[r²SCAN] Nb2V4W5 (space group P-1, #2): volume of the unit cell = 168.4 Å³, number of atoms in the cell = 11, volume per atom = 15.31 Å³
[MS-B86bl] L12 TiIr3 (space group Pm-3m, #221): volume of the unit cell = 56.46 Å³, number of atoms in the cell = 4
[r²SCAN] Zr4Zn2In5 (space group P2/m, #10): volume of the unit cell = 229.4 Å³, number of atoms in the cell = 11
[PET-OMat-S (machine-learned potential)] LiSrP (space group P-62m): volume of the unit cell (9 atoms) = 202.8 Å³
[r²SCAN+rVV10] C14H12ClIN2O3 (space group P-1): volume of the unit cell (Z = 2) = 712.8 Å³
[r²SCAN] CaTe (space group Pmmn, #59): volume of the unit cell (12 atoms) = 566.7 Å³
[r²SCAN] ScMgPt6 (space group P4/mmm, #123): volume of the unit cell = 123.5 Å³, number of atoms in the cell = 8
[HSE06] FrMnBr2Cl (space group Cmcm, #63) (remark: not the ground state): volume of the unit cell = 684.7 Å³, number of formula units Z = 4
[PET-OMat-S (machine-learned potential)] Ga2PSb (space group R3m, #160): volume of the unit cell (hexagonal axes) = 304.2 Å³, number of formula units Z = 3, volume per atom = 25.35 Å³
[MS0] NbRuRhGa (space group F-43m): volume of the unit cell (16 atoms) = 234.5 Å³, volume per atom = 14.66 Å³
[SevenNet-l3i5 (machine-learned potential)] MgPbTeSe (space group P-1, #2): volume of the unit cell (Z = 2) = 225.1 Å³
[LDA] Ag3Sn (space group P-6m2, #187) (remark: doubtful): volume of the unit cell = 72.29 Å³, number of atoms in the cell = 4, volume per atom = 18.07 Å³
[PBEsol] TiOF2 (space group P4/mmm, #123): volume of the unit cell (Z = 1) = 55.82 Å³, volume per atom = 13.95 Å³
[r²SCAN] MnCo2 (space group P-3m1, #164): volume of the unit cell (Z = 1) = 35.52 Å³
[r²SCAN] NbOsP (space group Pnma): volume of the unit cell (12 atoms) = 171.5 Å³
[r²SCAN] Cu7Ag (space group Fm-3m, #225): volume of the unit cell = 391.5 Å³, number of atoms in the cell = 32